Calculated properties

When Ga5P3Se3 (Pmm2) is calculated with r²SCAN, the average phonon frequency of the Ga atoms is 178 1/cm, the average phonon frequency of the P atoms is 320 1/cm and the average phonon frequency of the Se atoms is 151 1/cm.
When Ba(NH3)(BH4)2 (Pnma) is calculated with r²SCAN, the average phonon frequency of the Ba atoms is 79 1/cm, the average phonon frequency of the B atoms is 563 1/cm, the average phonon frequency of the N atoms is 488 1/cm and the average phonon frequency of the H atoms is 1392 1/cm.
When Y4PtGa12 (Im-3m) is calculated with r²SCAN, the average phonon frequency of the Y atoms is 146 1/cm, the average phonon frequency of the Pt atoms is 94 1/cm and the average phonon frequency of the Ga atoms is 143 1/cm.
When TaNbV2O6 (R3) is calculated with r2SCAN+U, the average phonon frequency of the Ta atoms is 163 1/cm, the average phonon frequency of the Nb atoms is 208 1/cm, the average phonon frequency of the V atoms is 254 1/cm and the average phonon frequency of the O atoms is 435 1/cm.
We ran r2SCAN+rVV10 on KP (P212121) and found that its average phonon frequency of the K atoms is 116 1/cm and its average phonon frequency of the P atoms is 236 1/cm.
We ran r²SCAN on K3V5O14 (P31m) and found that its average phonon frequency of the K atoms is 103 1/cm, its average phonon frequency of the V atoms is 384 1/cm and its average phonon frequency of the O atoms is 424 1/cm.
When Sc2RuAl3 (#194) is calculated with r²SCAN, the average phonon frequency of the Sc atoms is 181 1/cm, the average phonon frequency of the Ru atoms is 144 1/cm and the average phonon frequency of the Al atoms is 284 1/cm.
We ran r2SCAN+rVV10 on Al2Se2S (C2/m) and found that its average phonon frequency of the Al atoms is 291 1/cm, its average phonon frequency of the Se atoms is 152 1/cm and its average phonon frequency of the S atoms is 235 1/cm.
When Cs3MnH5 (#140) is calculated with r²SCAN, the average phonon frequency of the Cs atoms is 49 1/cm, the average phonon frequency of the Mn atoms is 125 1/cm and the average phonon frequency of the H atoms is 701 1/cm.
When silicon(IV) oxide (SiO2) (#21) is calculated with r²SCAN, the average phonon frequency of the Si atoms is 614 1/cm and the average phonon frequency of the O atoms is 540 1/cm.
When Rb2Cu2TiS4 (#132) is calculated with r²SCAN, the average phonon frequency of the Rb atoms is 74 1/cm, the average phonon frequency of the Cu atoms is 121 1/cm, the average phonon frequency of the Ti atoms is 302 1/cm and the average phonon frequency of the S atoms is 240 1/cm.
We ran r²SCAN on Hf6ON (#148) and found that its average phonon frequency of the Hf atoms is 128 1/cm, its average phonon frequency of the O atoms is 415 1/cm and its average phonon frequency of the N atoms is 512 1/cm.
We ran r²SCAN on Bi4Ir2O11 (P-1) and found that its average phonon frequency of the Bi atoms is 102 1/cm, its average phonon frequency of the Ir atoms is 196 1/cm and its average phonon frequency of the O atoms is 407 1/cm.
We ran r2SCAN+rVV10 on K2YbMgBi2 (P-4m2) and found that its mean phonon frequency is 98 1/cm, its first-moment Debye temperature is 189 K, its largest phonon band gap is 33 1/cm, its phonon zero-point energy E_ZP is 18.3 meV/atom and its specific heat capacity at constant volume c_V (T = 298 K) is 0.211 J/g·K.
We ran r2SCAN+rVV10 on AgScP2Se6 (#163) and found that its average phonon frequency of the Ag atoms is 39 1/cm, its average phonon frequency of the Sc atoms is 208 1/cm, its average phonon frequency of the P atoms is 377 1/cm and its average phonon frequency of the Se atoms is 138 1/cm.
When SrWON2 (#29) is calculated with r²SCAN, the average phonon frequency of the Sr atoms is 133 1/cm, the average phonon frequency of the W atoms is 188 1/cm, the average phonon frequency of the O atoms is 393 1/cm and the average phonon frequency of the N atoms is 532 1/cm.